DFT results

| Compound | Symmetry | Functional | Result | experiment |
|---|---|---|---|---|
| Cr1 Mn1 V2 | P4/mmm, no. 123 | r2SCAN + SOC | vanadium orbital moment m_orb for S ∥ c -0.021 μB; orbital moment μL of V for spins parallel to the a axis -0.021 μB | - |
| Zr2Ti4Co3N3 | C2/c | r2SCAN | magnetization M 0.0 μ_B/atom | - |
| Ni6 Ta1 Zr1 | Pmma, no. 51 | r2SCAN | modulus of rigidity (G) 90 GPa; modulus of elasticity 237 GPa | - |
| O6 Pt3 Zn1 | Cmmm, no. 65 | HSE06 + SOC | intrinsic S at T = 600 K (DOS scattering model) -338 uV/K; intrinsic S at T = 900 K (DOS scattering model) 218 uV/K | - |
| Ni1 Sb2 V1 | Pnma, no. 62 | r2SCAN | dNN(Ni–Sb) 2.52 Å; dNN(V–Sb) 2.77 Å | - |
| MnIr4 | I4/m | r2SCAN | N_3d(EF) of Mn in states/(eV·Mn atom) 0.56; N_5d(EF) of Ir in states/(eV·Ir atom) 0.75 | - |
| Cd1 Ce2 N2 Te2 | P42/nmc, no. 137 | r2SCAN | formation energy relative to the convex hull 45 meV atom⁻¹; cohesive energy Ec 4.70 eV per atom; theoretical density 6.80 g cm⁻³; SOC-corrected formation energy -1.400 eV per atom | - |
| Bi1 Ga1 Ni5 | P4/mmm, no. 123 | r2SCAN | plasma frequency 3.03 eV; RMS Fermi velocity 3.16 ×10⁵ m/s; ρλ 19.9 ×10⁻¹⁶ Ω m²; plasma frequency along the direction where it is lowest 2.90 eV; ωp,max 3.28 eV; product of resistivity and electron mean free path along the most favourable axis 19.6 ×10⁻¹⁶ Ω m² | - |
| V3C2 | Cmcm | r2SCAN | D(EF) 0.45 per eV per atom | - |
| α-Ti | P63/mmc | HSEsol | elastic constant C33 233 GPa; elastic constant C44 73.9 GPa; elastic constant C66 71.7 GPa | C33 180.7 GPa (single crystal), C44 46.7 GPa (hcp, single crystal, 298 K), C66 35 GPa (hcp) |
| Fm-3m potassium hydride (110) with a Pnma iridium monosilicide (010) overlayer | - | r2SCAN+rVV10 | d_min (film–substrate) 1.58 Å; interface dipole barrier 4.02 eV | - |
| F-43m aluminum arsenide (110)/F-43m indium phosphide (110) heterojunction | - | r2SCAN+rVV10 with dielectric-dependent hybrid r2SCAN band edges | valence band offset ΔEv (positive if lower in the substrate) -0.26 eV | - |